Calculated properties

Task: estimate the r2SCAN result for MoZrTi2O8 [#89] (P = 3 GPa).
Answer: V/N 10.1 Å^3/atom